Simulation summary

Calculations on electrons in BiNbO4 [Pnna] with r2SCAN+SOC yield a Seebeck coefficient (1e+18 cm⁻³ doping, 900 K) of -783 μV K⁻¹, a Seebeck coefficient (1e+19 cm⁻³ doping, 900 K) of -585 μV K⁻¹, a Seebeck coefficient (1e+20 cm⁻³ doping, 900 K) of -386 μV K⁻¹ and a Seebeck coefficient (1e+21 cm⁻³ doping, 900 K) of -190 μV K⁻¹.

Calculations on the (10-10) surface of trigonal Ba3PoSe2 [P-3m1] (12.3 Å slab) with r²SCAN yield a surface energy of 0.81 J m-2.

With PBEsol, we obtain for Rh substituting for Cu in delafossite YCuO2 [R-3m] (14.3% Rh) a total spin magnetic moment of the cell of 2 μ_B.

With r²SCAN, we obtain for monoclinic lanthanum gadolinium oxide (La15GdO24) [C2] (300 K) a lattice thermal conductivity (kL) of 6.1 W m⁻¹ K⁻¹, a lattice contribution to thermal conductivity in the isotopically pure limit of 6.1 W m⁻¹ K⁻¹, a lattice thermal conductivity of a polycrystal with 100 nm grains of 3.5 W m⁻¹ K⁻¹, a phononic thermal diffusivity of 3.1 mm²/s, a constant-volume heat capacity of 1.97 MJ/(m³ K) and a heat-capacity-weighted relative anharmonic linewidth (% of phonon frequency) of 2.3.

Calculations on Ba2GeSe [Cmcm] with r2SCAN+rVV10 (remark: metallic, and in good metals electrons carry most of the heat) yield a Pugh's ratio B/G of 1.78, a speed of longitudinal sound waves of 3.48 km s⁻¹, a shear-wave speed cs of 1.97 km s⁻¹, a mean sound velocity vm of 2.20 km s⁻¹, a θD of 200 K and a minimal lattice thermal conductivity (k_min) of 0.39 W m⁻¹ K⁻¹.

With r²SCAN, we obtain for orthorhombic barium calcium tungsten nitride (Ba2CaWN4) [Fddd] a vibrational contribution to the free energy at 50 K of 54 meV per atom, a vibrational contribution to the free energy at 100 K of 51 meV per atom, a vibrational contribution to the free energy at 200 K of 35 meV per atom, a vibrational contribution to the free energy at 298 K of 10 meV per atom, a vibrational contribution to the free energy at 600 K of -104 meV per atom and a vibrational contribution to the free energy at 1000 K of -311 meV per atom.

With Boltzmann equation in r2SCAN+rVV10, we obtain for rhombohedral boron monoselenide (BSe) [R-3m] (temperature: 300) an average lattice thermal conductivity at room temperature from the Boltzmann transport equation with r2SCAN of 78.07 W m⁻¹ K⁻¹, a mean phonon Γ/ω (r2SCAN+vdW, 300 K) of 0.1 % and a ratio of coherence conductivity κc to total lattice thermal conductivity κL at room temperature (BTE with the r2SCAN functional) of 0.10 %.

Calculations on orthorhombic yttrium zirconium sulfide (Y2ZrS5) [Pnma] (600 K) with r²SCAN yield a lattice thermal conductivity (kL) of 1.8 W m⁻¹ K⁻¹, a lattice contribution to thermal conductivity in the isotopically pure limit of 1.8 W m⁻¹ K⁻¹, a lattice thermal conductivity of a polycrystal with 100 nm grains of 1.5 W m⁻¹ K⁻¹, a phononic thermal diffusivity of 0.91 mm²/s, a constant-volume heat capacity of 1.98 MJ/(m³ K) and a heat-capacity-weighted relative anharmonic linewidth (% of phonon frequency) of 3.7.

Calculations on rhombohedral magnesium mercury zinc telluride (MgHg2Zn2Te5) [R3m] (R3m configuration, 21% heteroatomic pairs) with PET-OMat-S (machine-learned potential) yield an average volume per atom of 33.4 Å3/atom.

Calculations on MgWSe4 [P2/c] with LDA yield an average volume per atom of 22.4 Å3/atom.

With r²SCAN, we obtain for Ta2NbGa [P4/mmm] a size of the Nb NMR quadrupolar coupling CQ of 37.1 MHz, a highest NQR transition frequency for Nb of 6.18 MHz, a Vzz at the Ga nucleus of 2.04 ×10²¹ V/m², a (Vxx − Vyy)/Vzz at the Ga site of 0.00, a size of the Ga NMR quadrupolar coupling CQ of 8.43 MHz and a highest NQR transition frequency for Ga of 4.21 MHz.

Calculations on orthorhombic nickel aluminum oxide (NiAl2O4) [Imma] with r2SCAN+U yield a dNN(Al–O) of 1.90 Å and a dNN(Ni–O) of 1.95 Å.

Calculations on tetragonal CaN4Si2Zn [I-4] with SevenNet-0 (machine-learned potential) yield an average volume per atom of 11.6 Å3/atom.

With r2SCAN shifted to the HSE06 gap, we obtain for orthorhombic potassium technetium nitride (K2TcN3) [Cmcm] a static refractive index n(0) of 2.46, a clamped-ion dielectric permittivity ε(∞) of 6.03, a static electronic birefringence of 0.311, a Δn(589 nm) of 1.038 and a direct optical absorption onset E_onset at 1 μm⁻¹ of 1.45 eV.

Calculations on rhombohedral gallium indium sulfide (GaInS2) [R3m] with PBEsol+SOC yield a calculated smallest direct gap of 1.209 eV.

Calculations on rhombohedral nickel sesquioxide (Ni2O3) [R-3c] with r2SCAN+U yield a shear modulus of 82 GPa and a Young's modulus of elasticity of 216 GPa.